{"formula": "LiNbO3-type ZnSnO3", "sg": "R3c", "xc": "HSE06", "calculated band gap [eV]": 3.15, "measured": "band gap 3.4 eV"}
{"formula": "NiPtGe2", "sg": "Pmn21", "xc": "LDA (VWN)", "calculated band gap [eV]": 0.00}
{"formula": "NaCl-type barium monoxide", "xc": "HSE06@PBE", "calculated band gap [eV]": 3.33, "measured": "band gap 3.8 eV"}
{"formula": "NaLaAu2", "sg": "Cmcm", "xc": "GGA-PBE", "calculated band gap [eV]": 0.00}
{"formula": "CaBrCl (calcium bromide chloride)", "sg": "Pmn21", "xc": "DD-r2SCANH with spin-orbit coupling", "calculated band gap [eV]": 7.76}
{"formula": "Hg5Se2Te3", "sg": "R3m", "case": "+1% biaxial strain in the (001) plane", "xc": "AM05", "calculated band gap [eV]": 0.00}
{"formula": "LiTl2InCl6", "sg": "Fm-3m", "xc": "HSE06", "calculated band gap [eV]": 4.37}
{"formula": "Ni8Ta", "sg": "I4/mmm", "xc": "r²SCAN", "calculated band gap [eV]": 0.00}